Computed values

Formula & Space group & Method & Result \\
\hline
T′-phase Nd2CuO4 & - & revTPSS & cell volume V (Z = 2) 190.3 Å³ \\
ordered HgGe0.5Si0.5P2 & I-4 & HSE06 hybrid DFT & conventional cell volume 347.7 Å³; number of atoms in the cell 16 \\
Li4Zn5 & I4/mmm & PET-OMat-S (machine-learned potential) & conventional cell volume (Z = 2) 266.6 Å³; volume per atom 14.81 Å³ \\
As1 B3 N2 & C2/m & GFN1-xTB (tight binding) & conventional cell volume 229.1 Å³; number of formula units Z 4 \\
In2 Mo1 O5 & C2/c & r2SCAN meta-GGA & volume of the conventional unit cell 405.4 Å³; number of formula units Z 4 \\
Al1 As1 Be2 Se2 & Imm2 & r2SCAN+rVV10 & volume of the unit cell (12 atoms) 227.8 Å³ \\
CaAu3Zn3 & P63/m & SevenNet-0 (machine-learned potential) & volume of the unit cell 265.9 Å³; number of formula units Z 2 \\
As7 K3 & R3m & DFT (PBE) & cell volume V (hexagonal axes, 30 atoms) 1079 Å³ \\
Ni1 Sn2 & Fm-3m & DFT-LDA & cell volume V 231.5 Å³; number of formula units Z 4 \\
MgNiGe3As4 & P-1 & r2SCAN+rVV10 & unit-cell volume (Z = 8) 1509 Å³; volume per atom 20.96 Å³ \\
antifluorite Na2Te & - & r2SCAN meta-GGA & unit cell volume (12 atoms) 385.5 Å³; volume per atom 32.12 Å³ \\
Pt1 Ru2 Sc3 & P4/mmm & DFT (PBEsol) & unit cell volume (Z = 1) 97.64 Å³ \\